Computed values

formula & space group & system & functional & remark & result \\
\hline
Co$_5$Cu$_2$Mg$_3$O$_{10}$ & P$\bar{1}$, no. 2 & - & r²SCAN+U & - & density 5.69 g/cm³; energy above competing phases 49 meV/atom \\
Ho$_2$O$_7$ScTa & Imma, no. 74 & (1 0 1) facet & r²SCAN & - & surface energy 1.06 J/m² \\
Hf$_7$N$_4$O$_8$ & P1, no. 1 & - & r²SCAN+rVV10 & - & density 10.57 g/cm³; energy above competing phases 22 meV/atom; cohesive energy 7.81 eV/atom \\
MnFeCo2 & P4/mmm & - & r²SCAN & - & formation energy -0.20 eV per atom \\
NiAgRu2 & I4/mmm & - & PBE & doubtful: it includes the strain energy of another functional's geometry & formation energy 0.51 eV per atom \\
CaHgIn$_6$ & Fm$\bar{3}$m, no. 225 & - & r²SCAN & - & volume 25.9 Å³ per atom \\
AlN$_2$Y & P3m1, no. 156 & +1.5% biaxial strain in the (0001) plane & PBEsol & - & electron effective mass 0.24 electron masses \\
Br$_2$ClCsTl$_2$ & I4/mmm, no. 139 & - & HSE06 & - & calculated band gap 3.64 eV \\
LiCrV6O8 & C2/m & - & r²SCAN+U & - & volume 9.8 Å³ per atom \\
SrCaPb2O6 & I-42m & on the lattice of SrCaSn2O6 & LDA & - & electron effective mass 0.24 electron masses \\
PaPt$_5$ & F$\bar{4}$3m, no. 216 & - & r²SCAN & - & plasma energy in r2SCAN 3.32 eV; resistivity at 300 K of a square wire 8 nm wide in r2SCAN 64.1 μΩ cm; phonon-limited resistivity at 77 K by Ziman's formula in r2SCAN 7.81 μΩ cm; rise of the phonon-limited resistivity with temperature at 300 K in r2SCAN 0.34 % per K; Drude lifetime of the electrons at 300 K 12.6 fs; ratio of the highest to the lowest resistivity by direction in r2SCAN 1 \\
FeSn3O3N & Imm2 & - & r²SCAN+rVV10 & - & density 6.49 g/cm³; energy above competing phases 131 meV/atom; cohesive energy 4.59 eV/atom \\